First-principles data

tetragonal Mg2PdZn5 (I4/mmm) by r2SCAN meta-GGA => theoretical band-gap energy 0.00 eV
tetragonal MgMn5O8 (I-4m2) by HSE06 hybrid DFT => theoretical band-gap energy 2.79 eV